First-principles data

ZnGeTeO6 (No. 102), temperature: 300, grain: 20 by Boltzmann equation in PET-MAD, on a structure that the potential relaxed and DFT didn't → average lattice thermal conductivity at 300 K for a grain size of 20 nm (BTE, machine-learning potential) 5.29 W/m·K